compound  symmetry  theory  remark  total spin moment per formula unit [μB]
LiReO4  Cm  DFT (PBE)  -  0.00
BaPbTi2O6  P4mm  HSE06 hybrid DFT  -  0.00
KCrF3  I4/mcm  PBEsol+U  other calculations of this phase find no net moment  4.0
HfZr2Rh  I-42m  r2SCAN meta-GGA  -  0.3
TlAg5Te3  P21/m  DFT (PBE)  -  0.00
Li4BeAl6SiO8N4  Pmn21  r2SCAN+rVV10  -  0.00
W4TcP5  Cm  DFT (PBEsol)  -  0.00
CsCl-type RuSi  Pm-3m  DFT (PBE)  -  0.00
KMnF3  Imma  PBE+U  -  0.00
Co3Fe2NiP4  Pmm2  r2SCAN meta-GGA  another spin order may be lower  2.56
Sc2MnNiAu8  I4/mmm  DFT-LDA  another spin order may be lower  3.59
CuAu-ordered CuGaSe2  -  r2SCAN+rVV10  -  0.00
Eu3Ni2In7  Cmmm  PBE+U  another spin order may be lower  21.40
triclinic WO3  P-1  r2SCAN+rVV10  -  0.00
SrYNiH5  P21/m  r2SCAN meta-GGA  -  0.00
PrInSe2  Amm2  HSE06 hybrid DFT  another spin order may be lower  2.0